Computed values

Crystal & Symmetry & Method & Remark & Result \\
\hline
BaAg$_{2}$TlSe$_{4}$ & I-42m & r2SCAN+SOC & - & unit cell volume (16 atoms) 444.0 Å³ \\
ScTiMn4 & P4/mmm & SOGGA & - & unit cell volume 76.29 Å³; number of formula units Z 1; volume per atom 12.71 Å³ \\
Mg$_{2}$PtO$_{4}$ & Cmmm & GGA-PBEsol & - & unit cell volume (14 atoms) 154.8 Å³ \\
HfTaSe2Te2 & C2/m & r2SCAN+D3(BJ)-ATM & - & unit cell volume (Z = 4) 633.4 Å³ \\
Zn$_{3}$SiGe$_{2}$C$_{3}$S$_{3}$ & P31m & GGA-PBEsol & - & unit cell volume (Z = 1) 174.8 Å³; volume per atom 14.57 Å³ \\
Mg$_{3}$V$_{2}$O$_{8}$ & P2$_{1}$/c & r2SCAN+U & - & unit cell volume 348.9 Å³; number of formula units Z 2 \\
wurtzite CdSe & P6$_{3}$mc & GGA-PBE & - & unit cell volume 118.3 Å³; number of formula units Z 2 \\
Ni$_{3}$Al$_{4}$ & C2/m & GGA-PBE & - & unit cell volume (Z = 2) 202.5 Å³ \\
Be2HfCo & Fm-3m & GGA-PBEsol & - & unit cell volume (Z = 4) 181.4 Å³ \\
Sc4Mn2Ga3C3 & C2/c & r²SCAN & - & unit cell volume 701.3 Å³; number of formula units Z 4 \\
Si & - & CHGNet 0.3.0 (machine-learned potential) & - & unit cell volume 162.9 Å³; number of atoms in the cell 8; volume per atom 20.36 Å³ \\
dry ice (CO$_{2}$) & - & SevenNet-l3i5+D3(BJ) (machine-learned potential) & - & unit cell volume 170.5 Å³; number of formula units Z 4 \\
anti-CdCl2-type Cs$_{2}$O & R-3m & BLYP & doubtful: it relaxed to a cell whose proportions differ from the given one's by over 8% & unit cell volume (hexagonal axes) 374.6 Å³; number of formula units Z 3 \\
Cu2HgSnSe2S2 & Fmm2 & MACE-MPA-0 (machine-learned potential) & - & unit cell volume 757.7 Å³; number of atoms in the cell 32 \\
GeTiO4 & Cc & r²SCAN & doubtful & unit cell volume (Z = 4) 493.2 Å³; volume per atom 20.55 Å³ \\
BaPaW$_{2}$N$_{6}$ & Cmcm & r2SCAN+rVV10 & - & unit cell volume 614.4 Å³; number of atoms in the cell 40; volume per atom 15.36 Å³ \\